DFT results

amorphous Si80Zr20 oxide by r2SCAN+rVV10 (remark: a learned potential made the glass; the cells have voids) -> harmonic heat capacity at 100 K 0.244 J/g·K, harmonic heat capacity at 150 K 0.372 J/g·K, harmonic heat capacity at 200 K 0.479 J/g·K, harmonic heat capacity at 250 K 0.567 J/g·K, harmonic heat capacity at 300 K 0.640 J/g·K, harmonic heat capacity at 400 K 0.749 J/g·K
amorphous 29.1Ta2O5-28.3La2O3-42.5HfO2 (mol%) by r2SCAN+rVV10 (remark: a learned potential made the glass) -> harmonic heat capacity at 500 K 0.342 J/g·K, harmonic heat capacity at 600 K 0.352 J/g·K
amorphous Sb57In11Te18Se14 by r2SCAN+rVV10 (remark: a learned potential made the glass) -> harmonic heat capacity at 100 K 0.178 J/g·K, harmonic heat capacity at 150 K 0.196 J/g·K, harmonic heat capacity at 200 K 0.204 J/g·K, harmonic heat capacity at 250 K 0.208 J/g·K, harmonic heat capacity at 300 K 0.210 J/g·K, harmonic heat capacity at 400 K 0.212 J/g·K
amorphous In71Ga16Mg13 oxide by r2SCAN+rVV10 (remark: a learned potential made the glass) -> harmonic heat capacity at 500 K 0.464 J/g·K, harmonic heat capacity at 600 K 0.477 J/g·K